DFT results

[PBEsol+DMFT] Ca2Co2SnSi in P4mm, 1 + 1 superlattice: Sommerfeld coefficient γ = 15.444 mJ/(mol K²)
[r²SCAN] YSc3Rh2 in Pmc2_1: E_hull = 25 meV/atom, crystal binding energy relative to isolated atoms = 5.22 eV per atom, density of states at the Fermi level = 0.93 per eV per atom, γ_band = 13.14 mJ/(mol K²), ρ_calc = 5.66 g/cc
[r²SCAN] Hf2N2S in Immm: constant-volume heat capacity (Cv, 50 K) = 22.5 J/(mol K), constant-volume heat capacity (Cv, 100 K) = 49.0 J/(mol K), constant-volume heat capacity (Cv, 200 K) = 80.5 J/(mol K), constant-volume heat capacity (Cv, 298 K) = 98.0 J/(mol K), constant-volume heat capacity (Cv, 600 K) = 116.0 J/(mol K), constant-volume heat capacity (Cv, 1000 K) = 121.5 J/(mol K)
[r2SCAN+rVV10] BaYbCdP2 in Cmc2_1: E_hull = 0.0 meV/atom, crystal binding energy relative to isolated atoms = 3.73 eV per atom, density of states at the Fermi level = 0.20 per eV per atom, γ_band = 2.30 mJ/(mol K²), ρ_calc = 6.29 g/cc, spin-orbit-corrected formation energy per atom = -1.151 eV per atom
[r²SCAN] La2Mn2Ni15 in R-3m: E_hull = 45 meV/atom, crystal binding energy relative to isolated atoms = 4.61 eV per atom, density of states at the Fermi level = 0.77 per eV per atom, γ_band = 34.4 mJ/(mol K²), ρ_calc = 8.47 g/cc
[r2SCAN+rVV10] amorphous C73H27 (2.521 g/cc) (remark: a learned potential made the glass; the glass is under strong stress): vibrational entropy at room temperature = 0.463 k_B per atom, ZPVE = 214 meV/atom
[PBEsol+DMFT] ZrNbPd2Ga2 in Pm: Sommerfeld coefficient γ = 9.150 mJ/(mol K²)
[PBEsol+DMFT] CoPt4 in I4/m: Sommerfeld coefficient γ = 57.90 mJ/(mol K²)
[r²SCAN] Sc4InN3 in P6_3/mmc: S_vib(50 K) = 8.8 J/(mol K), S_vib(100 K) = 34.4 J/(mol K), S_vib(200 K) = 100.0 J/(mol K), S_vib(298 K) = 158.4 J/(mol K), S_vib(600 K) = 281.6 J/(mol K), S_vib(1000 K) = 380.0 J/(mol K)
[r2SCAN, harmonic] Tb2FeGa6 in Fm-3m: edge wavenumber ratio ν_high/ν_low for the first gap in the r2SCAN lattice vibration spectrum (1 in the absence of a gap) = 1.08, phonon zero-point energy computed with the r2SCAN functional = 27.4 meV/atom, r2SCAN phonon entropy S_ph(298 K) = 324.0 J/(mol K)
[r²SCAN] WMoRhIr in Pmmm: E_hull = 20 meV/atom, crystal binding energy relative to isolated atoms = 6.79 eV per atom, density of states at the Fermi level = 0.43 per eV per atom, γ_band = 4.04 mJ/(mol K²), ρ_calc = 16.25 g/cc, spin-orbit-corrected formation energy per atom = -0.244 eV per atom
[r²SCAN] Ca4PtGa3 in Pmm2: E_hull = 27 meV/atom, crystal binding energy relative to isolated atoms = 3.48 eV per atom, density of states at the Fermi level = 0.56 per eV per atom, γ_band = 10.48 mJ/(mol K²), ρ_calc = 4.62 g/cc, spin-orbit-corrected formation energy per atom = -0.657 eV per atom
[PBEsol+DMFT] LaNiAgSi2 in P4/nmm, (100) surface, 4.2 Å film: Sommerfeld coefficient γ = 6.550 mJ/(mol K²)
[PBEsol+DMFT] TaNbTiN3 in Amm2: Sommerfeld coefficient γ = 8.916 mJ/(mol K²)
[PBEsol+DMFT] ScPtNiCu in Pmmm: Sommerfeld coefficient γ = 2.652 mJ/(mol K²)
[PBEsol+DMFT] WMoRuPt in Pmmm: Sommerfeld coefficient γ = 6.112 mJ/(mol K²)